Calculations on fluorine at the selenium position (FSe) in ordered Cd0.2Zn0.8Te0.8Se0.2 (space group No. 44) with r²SCAN+rVV10 with HSE06 band edges yield a zero phonon line (electron capture at charge 0) of 1.15 eV and a mean phonon energy (electron capture at charge 0) of 14 meV.
With r²SCAN+rVV10 with HSE06 band edges, we obtain for arsenic at the tellurium position (AsTe) in In2Se4Te (space group No. 87) a zero phonon line (hole capture at charge -1) of 1.49 eV, a relaxation energy (hole capture at charge -1) of 0.17 eV, an emission peak if radiative (hole capture at charge -1) of 1.32 eV and an emission width at 300 K (hole capture at charge -1) of 0.22 eV.